Computed values

triclinic AlGaInSb3 (space group P1, no. 1) / PET-OMAD-S (machine-learned potential) / unit-cell volume (Z = 2): 367.1 Å³
orthorhombic BBe4CuTe6 (space group C222, no. 21) / r2SCAN+rVV10 / unit-cell volume (Z = 2): 529.4 Å³
monoclinic Ba2CoNiO5 (space group C2, no. 5) / r2SCAN meta-GGA / conventional cell volume (Z = 4): 540.0 Å³
hexagonal MgS2Sn (space group P6_3mc, no. 186) / rVV10 / unit-cell volume (Z = 2): 205.6 Å³ / volume per atom: 25.69 Å³
cubic Fe3Sn (space group Pm-3m, no. 221) / CHGNet 0.3.0 (machine-learned potential) / cell volume V: 55.75 Å³ / number of formula units Z: 1
tetragonal SeTeZr3 (space group I4mm, no. 107) / r2SCAN meta-GGA / unit-cell volume: 241.2 Å³ / number of atoms in the cell: 10 / volume per atom: 24.12 Å³
HfTiC2 (space group P4/nmm) / DFT (PBE) / unit cell volume: 92.18 Å³ / number of formula units Z: 2 / volume per atom: 11.52 Å³
rhombohedral AlLaO6P2 (space group R-3m, no. 166) / DFT (PBEsol) / unit cell volume (hexagonal axes): 342.7 Å³ / number of formula units Z: 3 / volume per atom: 11.42 Å³